First-principles data

1. MoO3 (Cc, monoclinic): r2SCAN, harmonic, at constant volume harmonic heat capacity C_V at 298 K (r2SCAN) 72.0 J/(mol K); vs measured: MoO3 (rhombic, Pnma): heat capacity = 73.64 J/(mol K) (single crystal, 298.73 K)
2. BeThB2O6 (Pca21, orthorhombic): r2SCAN, harmonic, at constant volume harmonic heat capacity C_V at 298 K (r2SCAN) 138 J/(mol K)
3. LiSr3TaO6 (R-3c, rhombohedral): r2SCAN, harmonic, at constant volume harmonic heat capacity C_V at 298 K (r2SCAN) 229 J/(mol K)
4. LiLa2SbO6 (P21/c, monoclinic), element: Sb: r2SCAN, harmonic, at constant volume harmonic heat capacity C_V at 298 K (r2SCAN) 199 J/(mol K)
5. KNa2AgBr4 (I-4m2), element: Ag: r2SCAN+rVV10, harmonic, at constant volume harmonic heat capacity C_V at 298 K (r2SCAN) 194.4 J/(mol K)
6. half-Heusler ZrRhSb: r2SCAN+rVV10, harmonic, at constant volume harmonic heat capacity C_V at 298 K (r2SCAN) 70.5 J/(mol K)
7. YbHgSn (P63mc), element: Hg: r2SCAN, harmonic, at constant volume harmonic heat capacity C_V at 298 K (r2SCAN) 73.5 J/(mol K)
8. LaRh6Si4 (P-6m2): r2SCAN, harmonic, at constant volume harmonic heat capacity C_V at 298 K (r2SCAN) 248 J/(mol K)
9. CuScS2 (P3m1, trigonal): r2SCAN, harmonic, at constant volume harmonic heat capacity C_V at 298 K (r2SCAN) 90.4 J/(mol K)
10. Na2Sr2Ti4VSi2O16(PO4) (C2): r2SCAN, harmonic, at constant volume harmonic heat capacity C_V at 298 K (r2SCAN) 570 J/(mol K)
11. CaRhH3 (Pm-3m, cubic), element: Rh: r2SCAN, harmonic, at constant volume harmonic heat capacity C_V at 298 K (r2SCAN) 67.0 J/(mol K)
12. half-Heusler HfIrSb: r2SCAN, harmonic, at constant volume harmonic heat capacity C_V at 298 K (r2SCAN) 71.7 J/(mol K)
13. YZrO2N (P63cm): r2SCAN, harmonic, at constant volume harmonic heat capacity C_V at 298 K (r2SCAN) 97.0 J/(mol K)
14. RuRhSb2 (Pmc21, orthorhombic), element: Sb: r2SCAN, harmonic, at constant volume harmonic heat capacity C_V at 298 K (r2SCAN) 94.8 J/(mol K)
15. BeCrO4 (I-4, tetragonal), element: O: r2SCAN, harmonic, at constant volume harmonic heat capacity C_V at 298 K (r2SCAN) 96.6 J/(mol K)
16. vacancy-ordered double perovskite Cs2TeI6: r2SCAN+rVV10, harmonic, at constant volume harmonic heat capacity C_V at 298 K (r2SCAN) 222.3 J/(mol K)
17. SrPd3Be2 (P6/mmm, hexagonal), at: L: r2SCAN, harmonic, at constant volume harmonic heat capacity C_V at 298 K (r2SCAN) 133.8 J/(mol K)
18. Li2ZnMo2N4 (R-3m): r2SCAN, harmonic, at constant volume harmonic heat capacity C_V at 298 K (r2SCAN) 153.0 J/(mol K)
19. AcPd3 (Pm-3m, cubic): r2SCAN, harmonic, at constant volume harmonic heat capacity C_V at 298 K (r2SCAN) 98.0 J/(mol K)
20. Ag2GaTe2I (I-4m2, tetragonal), element: Ag: r2SCAN, harmonic, at constant volume harmonic heat capacity C_V at 298 K (r2SCAN) 145.8 J/(mol K)
21. NaAcPo2 (R-3m, rhombohedral), element: Na: r2SCAN, harmonic, at constant volume harmonic heat capacity C_V at 298 K (r2SCAN) 98.4 J/(mol K)
22. LaAs2 (P-1, triclinic): r2SCAN, harmonic, at constant volume harmonic heat capacity C_V at 298 K (r2SCAN) 72.0 J/(mol K)
23. ScOCl (P4/nmm, tetragonal): r2SCAN+rVV10, harmonic, at constant volume harmonic heat capacity C_V at 298 K (r2SCAN) 60.9 J/(mol K)
24. K7NaSe3 (P63mc, hexagonal), element: K: r2SCAN+rVV10, harmonic, at constant volume harmonic heat capacity C_V at 298 K (r2SCAN) 268 J/(mol K)
25. YAgSe2 (Pnma): r2SCAN+rVV10, harmonic, at constant volume harmonic heat capacity C_V at 298 K (r2SCAN) 96.4 J/(mol K)
26. KSr3PaO6 (R-3c, rhombohedral), element: Sr: r2SCAN, harmonic, at constant volume harmonic heat capacity C_V at 298 K (r2SCAN) 239 J/(mol K)
27. Rb3AgO (P63/mmc), element: Ag: r2SCAN, harmonic, at constant volume harmonic heat capacity C_V at 298 K (r2SCAN) 120.5 J/(mol K)
28. NaSmO2 (Cccm, orthorhombic): r2SCAN, harmonic, at constant volume harmonic heat capacity C_V at 298 K (r2SCAN) 85.6 J/(mol K)
29. SrScO(BO3) (Pnma): r2SCAN, harmonic, at constant volume harmonic heat capacity C_V at 298 K (r2SCAN) 121.8 J/(mol K)
30. LiPb2O2Cl (Cm, monoclinic): r2SCAN+rVV10, harmonic, at constant volume harmonic heat capacity C_V at 298 K (r2SCAN) 130.2 J/(mol K)
31. Na2Li7As3 (I4/mmm, tetragonal): r2SCAN, harmonic, at constant volume harmonic heat capacity C_V at 298 K (r2SCAN) 264 J/(mol K)
32. LiPdH (P4/mmm), element: H: r2SCAN, harmonic, at constant volume harmonic heat capacity C_V at 298 K (r2SCAN) 55.5 J/(mol K)